{"compound": "CuRhSnS4", "space_group": "Imma", "system": "T/K = 300", "method": "DFT-r2SCAN", "median free path ℓ of the phonons that carry heat [nm]": 100, "median heat-carrier speed [km/s]": 2.7, "median heat-carrier lifetime [ps]": 35}
{"compound": "RbBe2PH2", "space_group": "Cmcm", "system": "T/K = 600", "method": "DFT-r2SCAN", "median free path ℓ of the phonons that carry heat [nm]": 5.6, "median heat-carrier speed [km/s]": 3.6, "median heat-carrier lifetime [ps]": 1.2}
{"compound": "YVS3", "space_group": "Pnma", "system": "T/K = 600", "method": "DFT-r2SCAN", "median free path ℓ of the phonons that carry heat [nm]": 8.8, "median heat-carrier speed [km/s]": 2.7, "median heat-carrier lifetime [ps]": 3.3}
{"compound": "AlN (aluminum nitride)", "space_group": "R3m", "system": "T/K = 600", "method": "DFT-r2SCAN", "median free path ℓ of the phonons that carry heat [nm]": 53, "median heat-carrier speed [km/s]": 5.8, "median heat-carrier lifetime [ps]": 8.8}
{"compound": "VP2S6", "space_group": "P1", "system": "T/K = 300", "method": "r2SCAN+rVV10", "median free path ℓ of the phonons that carry heat [nm]": 55, "median heat-carrier speed [km/s]": 3.0, "median heat-carrier lifetime [ps]": 16}
{"compound": "Ba2Sr2Y2Cu6O13", "space_group": "Fmm2", "system": "T/K = 300", "method": "DFT-r2SCAN", "median free path ℓ of the phonons that carry heat [nm]": 5.3, "median heat-carrier speed [km/s]": 2.4, "median heat-carrier lifetime [ps]": 3.0}
{"compound": "ZnV3O7", "space_group": "P-1", "system": "at 300 K", "method": "r2SCAN+U", "median free path ℓ of the phonons that carry heat [nm]": 15, "median heat-carrier speed [km/s]": 2.9, "median heat-carrier lifetime [ps]": 3.7}
{"compound": "luberoite (Pt5Se4)", "system": "T/K = 300", "method": "DFT-r2SCAN", "median free path ℓ of the phonons that carry heat [nm]": 64, "median heat-carrier speed [km/s]": 1.8, "median heat-carrier lifetime [ps]": 34}
{"compound": "SrCrVO5", "space_group": "C2/c", "system": "T/K = 600", "method": "r2SCAN+U", "median free path ℓ of the phonons that carry heat [nm]": 5.9, "median heat-carrier speed [km/s]": 3.0, "median heat-carrier lifetime [ps]": 1.9}
{"compound": "AgCuPtO4", "space_group": "C2/m", "system": "T/K = 600", "method": "DFT-r2SCAN", "median free path ℓ of the phonons that carry heat [nm]": 12, "median heat-carrier speed [km/s]": 2.2, "median heat-carrier lifetime [ps]": 5.0}
{"compound": "MgTiN2", "space_group": "Pnma", "system": "T/K = 600", "method": "DFT-r2SCAN", "median free path ℓ of the phonons that carry heat [nm]": 36, "median heat-carrier speed [km/s]": 4.8, "median heat-carrier lifetime [ps]": 7.2}
{"compound": "CaBi2HfO6", "space_group": "R3", "system": "T/K = 300", "method": "DFT-r2SCAN", "median free path ℓ of the phonons that carry heat [nm]": 22, "median heat-carrier speed [km/s]": 2.0, "median heat-carrier lifetime [ps]": 8.4}